crystal  functional  energy referenced to the starting point [eV]
Si: silicon with 1 As and 1 C added, and 3 Si removed, structure 48d9d9  DFT (r2SCAN)  -0.62